Calculated properties

We ran PBEsol on Mg2PbZnTe4 (Cm) and found that its effective mass of electrons is 0.33 m_0.

We ran r2SCAN on EuGaTeO6 (P312) and found that its effective mass of electrons is 10.00 m_0.

We ran r2SCAN+rVV10 on Fr2AgSbBr6 (Fm-3m) and found that its effective mass of electrons is 0.28 m_0.

When F6 Fr2 Ir1 Rb1 (Fm-3m, No. 225) is calculated with r2SCAN, the effective mass of electrons is 2.50 m_0.

We ran PBEsol on PbSnTeSe (Pc) (2 + 2 superlattice) (remark: doubtful: the gap is so narrow that the bands may be inverted) and found that its effective mass of electrons is 0.23 m_0.

When K2 Sc2 Se6 U1 (C2/m, No. 12) is calculated with r2SCAN+rVV10, the effective mass of electrons is 15.00 m_0.

When Ba4 O9 Ta2 (C2/c, No. 15) is calculated with r2SCAN, the effective mass of electrons is 0.80 m_0.

When Br1 Cs5 F4 (C2/m, No. 12) is calculated with r2SCAN+rVV10, the effective mass of electrons is 0.43 m_0.

We ran r2SCAN+rVV10, without spin-orbit coupling, over all directions on Cu1 Rb1 S4 Y2 (Cmcm, No. 63) and found that its effective mass of electrons is 0.67 m_0.

When Ca2CrWO6 (P-1) is calculated with r2SCAN+U, the effective mass of electrons is 0.87 m_0.

When TlAgCu2F8 (I422) is calculated with r2SCAN, the effective mass of electrons is 0.67 m_0.

When O3 Sn2 (C2/m, No. 12) is calculated with r2SCAN+rVV10, the effective mass of electrons is 0.37 m_0.

We ran r2SCAN+U on Ba2 Co1 O6 Ru1 (Cm, No. 8) and found that its effective mass of electrons is 2.70 m_0.

We ran r2SCAN+rVV10 on C14H4Br10 (P-1, No. 2) and found that its effective mass of electrons is 0.70 m_0.

We ran PBEsol on Ag1 Cu1 Pb1 Si1 Te4 (I-4, No. 82) (remark: doubtful) and found that its effective mass of electrons is 1.02 m_0.

We ran r2SCAN+U on As2 Cu2 Mn1 O8 (P-1, No. 2) and found that its effective mass of electrons is 5.30 m_0.